We ran HSE06 on Ba6IrO (P-31m) and found that its volume of the unit cell (Z = 1) is 387.8 Å³.
When double perovskite Ba2CaMoO6 is calculated with PBE, the unit cell volume is 605.4 Å³ and the number of formula units Z is 4.
We ran PBEsol on MnIrCu2 (I4/mmm, no. 139) and found that its conventional cell volume is 99.58 Å³, its number of formula units Z is 2 and its volume per atom is 12.45 Å³.
We ran PBE on Cr4Ru3CoPb4 (Imm2, no. 44) and found that its cell volume (48 atoms) is 909.1 Å³.
We ran PET-OMAD-S (machine-learned potential) on HgZn3Se4 (P3m1, no. 156) and found that its unit cell volume (8 atoms) is 191.0 Å³.
When LuPb2AsS6 (P4/mmm, no. 123) is calculated with SevenNet-0 (machine-learned potential), the cell volume V is 245.3 Å³ and the number of formula units Z is 1.
We ran PET-MAD-S 1.6 (machine-learned potential) on Au6CdAg (Cmmm, no. 65) and found that its volume of the unit cell (Z = 2) is 288.2 Å³.
We ran HSE06 on AlB2-type chromium diboride and found that its unit cell volume is 23.79 Å³, its number of atoms in the cell is 3 and its volume per atom is 7.930 Å³.
We ran PET-MAD-S 1.6 (machine-learned potential) on FrLi2AgS2 (C2/m, no. 12) and found that its unit-cell volume is 394.6 Å³, its number of atoms in the cell is 12 and its volume per atom is 32.89 Å³.
When Y3Ga2As2 (R-3m, no. 166) is calculated with r²SCAN, the unit cell volume (hexagonal axes) is 484.7 Å³ and the number of atoms in the cell is 21.
When ScHgGaO4 (R3m, no. 160) is calculated with PBEsol, the cell volume V (hexagonal axes) is 261.8 Å³ and the number of atoms in the cell is 21.
We ran GFN1-xTB (tight binding) on In2Al5P7 (I-4m2, no. 119) and found that its conventional cell volume (28 atoms) is 639.8 Å³.